compound & space group & theory & calculated bandgap [eV] \\
\hline
rhombohedral CoFeO3 & R3c & r2SCAN & 0.00 \\